DFT results

NaSc3(H2PO3)6(HPO3)2 (#2); r2SCAN; depth of the self-trapped hole's level: 3.06 eV; hole self-trapping energy: 1.231 eV
K3I2Br (P-3m1); r2SCAN; depth of the self-trapped hole's level: 2.27 eV; hole self-trapping energy: 0.712 eV
Cu3PO4 (P-3m1); r2SCAN; depth of the self-trapped hole's level: 1.14 eV; hole self-trapping energy: 0.50 eV
Cs2TcO3F3 (#36); r2SCAN+rVV10; depth of the self-trapped hole's level: 2.76 eV; hole self-trapping energy: 1.03 eV